compound; space group; system; functional; work function Φ [eV]
PdCuZnAl; No. 99; (110) surface plane, 12.9-Å-thick slab; HSE; 4.7
Zr5TiZn6; No. 65; (010) surface plane, 20.7-Å-thick slab; BEEF-vdW; 4.1